Calculated properties

nitromagnesite (Mg(NO3)2·6H2O) | r²SCAN+rVV10 shifted to the HSE06 gap | refractive index (589 nm, 18° from c) 1.38 | n(589 nm) at 13° from the a axis 1.58 | index of refraction for b-polarized light (589 nm) 1.59; vs experiment: refractive index = 1.34 (nitromagnesite, at 589 nm, least principal value)
monoclinic SrAs2O4 (space group C2/m) | r²SCAN+rVV10 shifted to the HSE06 gap | RI at 589 nm (along a) 1.83 | index of refraction at 589 nm for light polarized perpendicular to the ab-plane 1.87 | index of refraction for b-polarized light (589 nm) 2.10
trigonal KMgPuBr6 (space group P-31c) | r²SCAN+rVV10 shifted to the HSE06 gap | ordinary refractive index at 589 nm 1.73 | index of refraction along c at a wavelength of 589 nm 1.70
KLi2SnF8 (space group P-1) | r²SCAN shifted to the HSE06 gap | RI at 589 nm (vibration direction 25° from b) 1.37 | refractive index (589 nm, 33° from c) 1.38 | n(589 nm) at 34° from the a axis 1.53
triclinic cadmium orthoborate (Cd3(BO3)2) (space group P-1) | r²SCAN shifted to the HSE06 gap | RI at 589 nm (vibration direction 34° from b) 1.78 | refractive index (589 nm, 44° from c) 1.84 | n(589 nm) at 42° from the a axis 1.87
orthorhombic CsTl4Br5 (space group Immm) | r²SCAN+rVV10 shifted to the HSE06 gap | RI at 589 nm (along a) 2.17 | index of refraction for b-polarized light (589 nm) 2.16 | index of refraction along c at a wavelength of 589 nm 2.16
Mg3SnTe4 (space group I-42m) | r²SCAN+rVV10 shifted to the HSE06 gap | ordinary refractive index at 589 nm 3.68 | index of refraction along c at a wavelength of 589 nm 3.10
Rb2Te2 (space group Pbam) | r²SCAN+rVV10 shifted to the HSE06 gap | RI at 589 nm (along a) 3.09 | index of refraction for b-polarized light (589 nm) 3.68 | index of refraction along c at a wavelength of 589 nm 2.10
rhombohedral Rb3Dy3ZrS8 (space group R-3m) | r²SCAN+rVV10 shifted to the HSE06 gap | ordinary refractive index at 589 nm 2.41 | index of refraction along c at a wavelength of 589 nm 2.21
orthorhombic BaVOF5 (space group Pbcm) | r²SCAN shifted to the HSE06 gap | RI at 589 nm (along a) 1.71 | index of refraction for b-polarized light (589 nm) 1.69 | index of refraction along c at a wavelength of 589 nm 1.64
triclinic V4O3F9 (space group P1) | r²SCAN+U shifted to the HSE06 gap | RI at 589 nm (vibration direction 46° from b) 1.87 | n(589 nm) at 38° from the a axis 2.02 | RI at 589 nm (vibration direction 45° from b) 2.30
trigonal Na2ZrBr6 (space group P-31m) | r²SCAN+rVV10 shifted to the HSE06 gap | ordinary refractive index at 589 nm 1.97 | index of refraction along c at a wavelength of 589 nm 1.98